Calculated properties

Co4KO12P3 in Pnnm, no. 58 by r2SCAN+U → cell volume V 982.4 Å³, number of atoms in the cell 80
Ir3Pd5 in P4/mmm, no. 123 by vdW-DF-C09 → unit cell volume (Z = 1) 115.1 Å³
Ag3Al in Fm-3m, no. 225 by DFT-PBE → unit cell volume 275.1 Å³, number of atoms in the cell 16
C18H10Br2N2O2S in C2/c by r2SCAN+rVV10 → volume of the unit cell (Z = 4) 1567 Å³, volume per atom 11.19 Å³
BrCa2ClH2O2 in P3m1, no. 156 by DFT-r2SCAN → volume of the unit cell (8 atoms) 132.7 Å³
CuDySb2 in P4/nmm, no. 129 by DFT-r2SCAN → unit-cell volume (8 atoms) 181.6 Å³, volume per atom 22.70 Å³
Al2SeTe in P3m1, no. 156 by HSE06+D3 → unit cell volume 227.1 Å³, number of formula units Z 2
AlInN2 in P-4m2, no. 115 by PET-OMat-S+D3(BJ) (machine-learned potential) → unit cell volume 51.37 Å³, number of formula units Z 1